r2SCAN meta-GGA gives post-perovskite CaRuO3 (300 K) an ω at 50% κ_ph accumulation of 115 1/cm and an ω at 90% κ_ph accumulation of 285 1/cm.
r2SCAN with the coupling to phonons gives LaRh2B2 (Fddd) (spin-orbit: if heavy) a Sommerfeld coefficient γ (r2SCAN, SOC-corrected where applicable) of 6.64 mJ/(mol K²).
r2SCAN+rVV10 gives C12H15NO5S (P2_1) a shortest H–N distance of 1.01 Å, a shortest C–H distance of 1.08 Å, a shortest C–O distance of 1.22 Å, a minimum C–C interatomic distance of 1.39 Å and a shortest O–S distance of 1.43 Å.
r2SCAN meta-GGA predicts that Ag2MnSe3 (C2/c) has a plasma energy ħω_p of 2.16 eV, a square root of the mean-square Fermi velocity of 3.22 ×10⁵ m/s, a product of electrical resistivity ρ and carrier mean free path λ of 37.8 ×10⁻¹⁶ Ω m², a minimum unscreened plasma frequency of 1.02 eV, a largest principal value of ω_p of 3.09 eV and a resistivity scaling figure of merit ρλ for the best axis of 20.9 ×10⁻¹⁶ Ω m².
HSE06 hybrid DFT predicts that Nd2MnTiO6 (P2_1/c) (remark: 4f levels left out) has a calculated band gap E_g of 3.02 eV.
r2SCAN+rVV10 predicts that HgGeS (Pmmn) has a formation energy of -0.12 eV atom⁻¹.
r2SCAN meta-GGA gives PbO2 (C2/m) (300 K) a grain-interior phonon thermal conductivity parallel to a at 100 nm grain size of 4.1 W m-1 K-1, a lattice thermal conductivity along the b axis within a single 100 nm grain of 9.5 W m-1 K-1 and a c-axis lattice thermal conductivity of a single 100 nm grain of 3.5 W m-1 K-1.
r2SCAN shifted to the HSE06 gap gives SrCoN3 (C2/m) a long-wavelength refractive index of 2.50, an ε_∞ of 6.27, a 589 nm refractive index of 3.11, a static electronic birefringence of 1.383, a Δn at 589 nm of 1.827 and a lowest photon energy with direct absorption coefficient α_dir ≥ 1 μm⁻¹ of 2.04 eV.
r2SCAN meta-GGA predicts that Zr2PtAu (P2_1/m) has a modulus of rigidity of 48.7 GPa, a Young modulus of 133 GPa, a lateral contraction ratio ν of 0.36, a theoretical density of 12 g/cm3, a hydrostatic bulk modulus of 157 GPa and a universal anisotropy index A^U of 2.5.
r2SCAN with spin–orbit coupling predicts that electrons in LiErGe (P-62m) (remark: The undoped crystal's own electrons and holes change the coefficient by 10 μV/K or more up to 10²⁰ per cm³ at 300 K, up to 10²⁰ at 600 K and up to 10²⁰ at 900 K, and the second set's often at heavier doping and lower temperature too. Those values hang on the overlap, and on giving electrons and holes the same relaxation time. r2SCAN can close a real gap. In the DFT code and without spin-orbit coupling, HSE06 gives these bands no gap) has a S (300 K, doping 1e+18 cm⁻³) of -34 μV/K, a S (300 K, doping 1e+19 cm⁻³) of -37 μV/K, a S (300 K, doping 1e+20 cm⁻³) of -44 μV/K and a S (300 K, doping 1e+21 cm⁻³) of -15 μV/K.
r2SCAN meta-GGA predicts that YSc2Mg (P4mm) has a lightness (L*) of 78, an a* of -3, a b* of 2 and a chroma (C*_ab) of 4.
r2SCAN+rVV10 predicts that Ni4Co3V9B18N18Cl32 (P3m1) has an average volume per atom of 16.4 Å³ per atom.
r2SCAN+rVV10 gives Sr12As6N (R-3) an electric field gradient V_zz at As of -4.30 ×10²¹ V/m², an arsenic electric field gradient (EFG) asymmetry parameter of 0.60, an abs(C_Q) for As of 32.4 MHz, a highest As NQR frequency of 17.1 MHz, an electric field gradient V_zz at N of -0.10 ×10²¹ V/m² and a nitrogen electric field gradient (EFG) asymmetry parameter of 0.00.
r2SCAN meta-GGA predicts that Co2NiIn2 (R3m) has a formation energy of 0.16 eV atom⁻¹.
HSE06 with spin–orbit coupling gives Nb2FePdSn2 (I-42d) an intrinsic Seebeck coefficient along the a axis at 600 K of -8 μV/K, an intrinsic Seebeck coefficient along the a axis at 900 K of -9 μV/K, an intrinsic S_cc(600 K) of -642 μV/K and an intrinsic S_cc(900 K) of -456 μV/K.
HSE06 hybrid DFT predicts that RaLa2FeS5 (I4/mcm) has a calculated smallest direct gap of 1.58 eV and a calculated band gap with SOC of 1.44 eV.
r2SCAN meta-GGA gives a (0 0 1)-oriented VZn3 surface (P4/mmm) (VZn-terminated, with 2 Zn beneath) an electron work function of 3.85 eV.
SevenNet-l3i5 (machine-learned potential) predicts that Rb2CdPb (Cmcm) has a formation energy of -0.17 eV atom⁻¹.
r2SCAN meta-GGA predicts that CuInSe2 (I-42m) (remark: signs depend on the cell's orientation) has a d14 coefficient for second-harmonic generation of -28.7 pm/V.
r2SCAN meta-GGA predicts that Ta2O5 (Cmcm) (remark: without LO-TO splitting) has a highest Γ-point phonon frequency of 904 1/cm.
HSE06 hybrid DFT gives BaSrYSbO6 (P222) a calculated band gap E_g of 5.61 eV.
r2SCAN meta-GGA gives Fr2CdZn3F12 (R-3m) an average Bader charge of Fr of 0.96 e, an average Bader charge of Cd of 1.56 e, an average Bader charge of Zn of 1.68 e and an average Bader charge of F of -0.71 e.
r2SCAN+U shifted to the HSE06 gap gives CaLaMo2O8 (I-4) a calculated absorption onset relative to the band gap of 0.05 eV, a lowest photon energy with direct absorption coefficient α_dir ≥ 10 μm⁻¹ of 4.39 eV, a direct absorption coefficient at 589 nm of 0.26 per μm and a limiting efficiency of a 0.5-micrometre-thick solar cell based on the direct absorption spectrum of 18.7 %.
OFR2 gives CsRb3Tl2In2Te4 (Pm) a formation energy of -0.66 eV atom⁻¹.